First-principles data

crystalline AuPb3 | DFT-r2SCAN | volume change on formation from the elements -0.93 % | formation energy (E_form) -24.24 kJ/mol | energy relative to competing phases -0.60 kJ/mol | tensile modulus 31.900 GPa | bulk modulus of elasticity 53.4 GPa | shear modulus 11.4 GPa
crystalline AuSn2 | DFT-r2SCAN | volume change on formation from the elements 1.76 % | formation energy (E_form) -49.5 kJ/mol | energy relative to competing phases -12.3 kJ/mol
NiSb2:Pb (6 Pb_Sb per 16 Sb sites) | DFT-r2SCAN (remark: it fails the test of stability) | volume change on formation from the elements -10.40 % | formation energy (E_form) -0.1003 eV/atom | energy relative to competing phases 0.0759 eV/atom
crystalline Pt2Ga | DFT-r2SCAN | volume change on formation from the elements -10.1 % | formation energy (E_form) -165.9 kJ/mol | energy relative to competing phases -6.3 kJ/mol
Cu3Sn with Zn on 12 of 30 Cu sites and Sb on 1 of 10 Sn sites | DFT-r2SCAN (remark: it fails the test of stability) | volume change on formation from the elements -2.82 % | formation energy (E_form) 0.0434 eV/atom | energy relative to competing phases 0.12 eV/atom
crystalline AuGa | DFT-r2SCAN | volume change on formation from the elements -3.50 % | formation energy (E_form) -42.2 kJ/mol | energy relative to competing phases -7.2 kJ/mol
Cu3Sn co-doped with Pd (6 of 30 Cu sites) and Zn (2 of 10 Sn sites) | DFT-r2SCAN | volume change on formation from the elements -8.42 % | formation energy (E_form) -0.132 eV/atom | energy relative to competing phases 0.057 eV/atom
Au3Zn:Ag (10 Ag_Au per 24 Au sites) | DFT-r2SCAN | volume change on formation from the elements -1.04 % | formation energy (E_form) -0.137 eV/atom | energy relative to competing phases -0.011 eV/atom
NiSn with Al on 3 of 10 Sn sites | DFT-r2SCAN (remark: it fails the test of stability) | volume change on formation from the elements -7.52 % | formation energy (E_form) -0.2556 eV/atom | energy relative to competing phases 0.1384 eV/atom
CuSn:Au (2 Au_Cu per 10 Cu sites) | DFT-r2SCAN | volume change on formation from the elements -3.23 % | formation energy (E_form) -0.0822 eV/atom | energy relative to competing phases 0.00033 eV/atom
PdSn2 with Ag on 4 of 8 Pd sites and Pb on 8 of 16 Sn sites | DFT-r2SCAN (remark: it fails the test of stability) | volume change on formation from the elements -1.61 % | formation energy (E_form) -0.1406 eV/atom | energy relative to competing phases 0.0690 eV/atom
Pd8Sb3:Ga (1 Ga_Sb per 12 Sb sites) | DFT-r2SCAN | volume change on formation from the elements -13.8 % | formation energy (E_form) -0.466 eV/atom | energy relative to competing phases 0.0032 eV/atom
AuSn4 with Ni on 2 of 4 Au sites and Pb on 2 of 16 Sn sites | DFT-r2SCAN | volume change on formation from the elements -2.51 % | formation energy (E_form) -0.0785 eV/atom | energy relative to competing phases 0.030 eV/atom
Cu9Al4:Ag (7 Ag_Cu per 36 Cu sites) | DFT-r2SCAN | volume change on formation from the elements -3.15 % | formation energy (E_form) -0.174 eV/atom | energy relative to competing phases 0.027 eV/atom
crystalline Cu10Sb3 | DFT-r2SCAN | volume change on formation from the elements -11.74 % | formation energy (E_form) 108.0 kJ/mol | energy relative to competing phases 108.0 kJ/mol | tensile modulus 92.300 GPa | bulk modulus of elasticity 114.3 GPa | shear modulus 33.8 GPa
Au2Pb co-doped with Zn (6 of 16 Au sites) and Bi (2 of 8 Pb sites) | DFT-r2SCAN (remark: it fails the test of stability) | volume change on formation from the elements -4.56 % | formation energy (E_form) -0.0723 eV/atom | energy relative to competing phases 0.072 eV/atom
crystalline Pt7Zn12 | DFT-r2SCAN | volume change on formation from the elements -0.80 % | formation energy (E_form) -992.9 kJ/mol | energy relative to competing phases -138.7 kJ/mol | tensile modulus 156.900 GPa | bulk modulus of elasticity 160.1 GPa | shear modulus 58.7 GPa
Ni3Sn co-doped with Au (5 of 18 Ni sites) and In (2 of 6 Sn sites) | DFT-r2SCAN (remark: it fails the test of stability) | volume change on formation from the elements -12.4 % | formation energy (E_form) -0.0858 eV/atom | energy relative to competing phases 0.073 eV/atom
Ni3Sn co-doped with Au (4 of 18 Ni sites) and In (2 of 6 Sn sites) | DFT-r2SCAN (remark: it fails the test of stability) | volume change on formation from the elements -12.67 % | formation energy (E_form) -0.0882 eV/atom | energy relative to competing phases 0.0688 eV/atom
Fe3Sn:Pb (1 Pb_Sn per 6 Sn sites) | DFT-r2SCAN | volume change on formation from the elements -9.68 % | formation energy (E_form) 0.0749 eV/atom | energy relative to competing phases 0.0749 eV/atom
AuSn2 co-doped with Ag (3 of 8 Au sites) and Pb (8 of 16 Sn sites) | DFT-r2SCAN (remark: it fails the test of stability) | volume change on formation from the elements 3.70 % | formation energy (E_form) -0.0294 eV/atom | energy relative to competing phases 0.067 eV/atom
Ag3In:Cu (6 Cu_Ag per 15 Ag sites) | DFT-r2SCAN | volume change on formation from the elements -6.87 % | formation energy (E_form) 0.00967 eV/atom | energy relative to competing phases 0.053 eV/atom
PtGa2:Al (7 Al_Ga per 14 Ga sites) | DFT-r2SCAN | volume change on formation from the elements 2.71 % | formation energy (E_form) -0.8054 eV/atom | energy relative to competing phases 0.0062 eV/atom
CoSn2:Sb (8 Sb_Sn per 16 Sn sites) | DFT-r2SCAN (remark: it fails the test of stability) | volume change on formation from the elements -20.1 % | formation energy (E_form) 0.143 eV/atom | energy relative to competing phases 0.22 eV/atom